Simulation summary

compound  space group  method  result
SnGeSeTe  Pm  r²SCAN+rVV10  unit cell volume (8 atoms) 224.4 Å³
In2GaNSb2  P3m1  DFT-LDA  unit cell volume (6 atoms) 150.3 Å³
Ca$_{4}$SbCl$_{5}$  Immm  rMS-RPBEl  unit cell volume 609.0 Å³; number of atoms in the cell 20; volume per atom 30.45 Å³
thallium gallium antimonide TlGaSb$_{2}$  P$\bar{4}$m2  SevenNet-l3i5 (machine-learned potential)  unit cell volume (Z = 1) 137.8 Å³
Ag16BiAl15Te8Se24  No. 1  HSEsol  unit cell volume 1642 Å³; number of formula units Z 1; volume per atom 25.65 Å³
hafnium vanadium oxide HfV$_{2}$O$_{6}$  P4$_{2}$/mnm  r²SCAN+U  unit cell volume (Z = 2) 192.8 Å³
Cu2O  Pn-3m  DFT (PBEsol)  unit cell volume 75.80 Å³; number of formula units Z 2
marcasite-type RuAs2  Pnnm  DFT (PBE)  unit cell volume (6 atoms) 104.2 Å³
thallium silver beryllium fluoride TlAgBe$_{2}$F$_{6}$  C2/c  DFT (r2SCAN)  unit cell volume 565.2 Å³; number of atoms in the cell 40
intermetallic Co$_{4}$Ni$_{5}$Cu  Cm  PET-OMat-S (machine-learned potential)  unit cell volume (20 atoms) 218.2 Å³; volume per atom 10.91 Å³
In$_{4}$P$_{3}$As  Pmm2  DFT (r2SCAN)  unit cell volume 211.3 Å³; number of formula units Z 1
gallium aluminum antimonide Ga$_{3}$AlSb$_{4}$  R3m  RPBE  unit cell volume (hexagonal axes) 753.5 Å³; number of formula units Z 3